First-principles data

Ti5V3C2N2 in Cm, (010) surface, 3.4 Å film; r2SCAN+rVV10; density of states within about 0.2 eV of the Fermi energy: 0.890 states/eV per atom
La1 Pt2 Y1 in Amm2, +1.6% biaxial strain in the (001) plane; MACE-MPA-0 (machine-learned potential); lowest optical phonon frequency at Γ (imaginary shown as negative): 60.60 cm⁻¹
Cu1 Ni2 Se4 in Fd-3m; r2SCAN; color coordinate L*: 77; colour parameter a*: -1; CIE 1976 b* coordinate: 3; chroma C*: 3
Rb3 Te8 Th1 Y3 in R-3m; r2SCAN+rVV10; nearest-neighbour Y–Te distance: 3.09 Å; nearest-neighbour Th–Te distance: 3.15 Å; nearest-neighbour Rb–Te distance: 3.63 Å
Al1 K1 O8 V3 in Cm, temperature: 300; Boltzmann equation in r2SCAN+U (remark: without scattering by spins); average lattice thermal conductivity at 300 K from the Boltzmann transport equation with r2SCAN+U: 5.99 W m⁻¹ K⁻¹; lattice thermal conductivity κ$_l$ along the lowest-conductivity direction, calculated with r²SCAN+U at 300 K: 3.86 W m⁻¹ K⁻¹; ratio of the largest to the smallest principal lattice thermal conductivity at 300 K in r2SCAN with a Hubbard U correction: 2.5
monoclinic HfO$_2$, Ca at the Hf position adjacent to F at the O position; r2SCAN; lowest energy found at a separation of 4.87 Å relative to the nearest-neighbor pair (charge state -1): 0.64 eV; lowest energy found at a separation of 4.98 Å relative to the nearest-neighbor pair (charge state -1): 0.65 eV
Mg2 O3 Zn1 in Cmc2$_1$; r2SCAN; calculated band gap: 3.18 eV
Al1 C1 Mn2 W1 in P4/mmm; r2SCAN; calculated band gap: 0.00 eV
Cr1 F6 Ni1 in R-3; r2SCAN+U (remark: without LO-TO splitting); highest Γ-point phonon frequency: 633 cm⁻¹
SbPO2F6 in P-1; r2SCAN+rVV10; nearest-neighbour P–O distance: 1.50 Å; nearest-neighbour P–F distance: 1.51 Å; nearest-neighbour Sb–F distance: 1.86 Å
Al1 Fe1 Ru1 Ta1 in F-43m; r2SCAN; mean energy of the longitudinal polar phonons: 37 meV
O8 Rh1 Ru1 Sr2 in P1; r2SCAN; elastic stiffness constant C$_{24}$: -0.3 GPa; elastic stiffness constant C$_{25}$: -0.5 GPa; elastic stiffness constant C$_{26}$: 7.9 GPa; elastic stiffness constant C$_{34}$: -0.3 GPa; elastic stiffness constant C$_{35}$: -8.5 GPa; elastic stiffness constant C$_{36}$: -6.9 GPa
Ba2ScWO6 in C2/m; HSE06; maximum absolute local magnetic moment on W (atomic-sphere integration): 0.40 Bohr magnetons
Cd2 In1 Sr1 in Amm2; r2SCAN; heat of formation: -0.39 eV/atom
CaAl2Se2Te2 in Cccm; LDA; average volume per atom: 26.7 Å^3/atom
Co3 Ni1 Pt1 in R3m, -1.5% uniaxial strain along [010]; HSE06 (remark: doubtful: the cell isn't fully relaxed); density of states within about 0.2 eV of the Fermi energy: 0.348 states/eV per atom; spin polarization P close to the Fermi level: -25.99 %; maximum spin magnetic moment on a single atom: 2.311 Bohr magnetons; strain energy: -8.448 meV/atom; σ (uniaxial, tension positive): -0.532 GPa
Sn3 Sr1 Te4 in P4/mmm; r2SCAN+rVV10; principal component of the electric field gradient at the strontium site: 2.99 ×10²¹ V/m²; Sr-site field-gradient asymmetry parameter: 0.00; magnitude of the Sr quadrupole coupling constant: 22.0 MHz; highest Sr NQR frequency: 3.67 MHz
Nb5 Se8 in C2/m; r2SCAN; magnetization: 0.056 T; Fermi-level spin polarization: 46 %
Ce1 K3 Se8 Y3 in R-3m; r2SCAN+rVV10; effective mass of holes in the a–b plane: 0.79 m₀; hole effective mass along [001]: 9.9 m₀
Hf1 Mg1 O6 V2 in P1; r2SCAN+U and HSE06; maximum thickness-shear-mode (TSM) coupling coefficient k²: 2.2 %; largest effective transverse piezoelectric coefficient of a clamped film: 0.86 C/m2; maximum piezoelectric energy-harvesting figure of merit (FOM): 6.1 GPa
Pnma Ca2Sn(100) on I222 Ag2BaSnS4(001); r2SCAN+rVV10; ideal work of separation (W$_{sep}$): 1.25 J/m2; shortest interfacial contact distance: 2.64 Å; interface dipole: -1.64 eV
Ag2 Mg3 Sc1 in Pmc2$_1$; r2SCAN; Sc 3d PDOS per atom integrated over occupied states: 2.0; Sc 3d-band center vs. E$_F$ (occupied states): -1.33 eV; Ag 4d PDOS per atom integrated over occupied states: 9.8; Ag 4d-band center vs. E$_F$ (occupied states): -5.39 eV
GaSb-I, Sn at the Ga position; r2SCAN+rVV10 with HSE06 band edges (remark: further charges may be stable); (0/1+) defect level above the top of the valence band: 0.87 eV; (0/1+) defect level below the bottom of the conduction band: 0.00 eV
O3 Pb1 S1 in Pnma; r2SCAN; O 2p PDOS per atom integrated over occupied states: 4.8; occupied O 2p band centre relative to the VBM: -3.55 eV